Simulation summary

When Cu₂Ni₄Sc (I4/mmm) is calculated with DFT (r2SCAN), the colour CIELAB (L*) is 83, the colour CIELAB (a*) is 0.00, the colour CIELAB (b*) is 4 and the colour CIELAB (C*) is 4.
When the (101) S₄V₅ surface (I4/m) (t_film = 11.8 Å) is calculated with DFT-PBEsol, the work function is 3.80 eV.
When the point defect Nbᵢ in sulvanite copper niobium sulfide (P-43m) (under the most favorable growth conditions for the defect) is calculated with r2SCAN with HSE06 band edges, the formation energy with Fermi level at valence band top (charge +4) is 2.93 eV, the formation energy with Fermi level at valence band top (charge +3) is 2.26 eV and the formation energy with Fermi level at valence band top (charge 0) is 5.04 eV.
We ran DFT (r2SCAN) on NSb₃Sc₅ (P6₃/mcm) and found that its bulk modulus is 87 GPa.